LiBaNpF8 in P1 | r2SCAN+U | unit cell volume (Z = 1) 172.3 Å³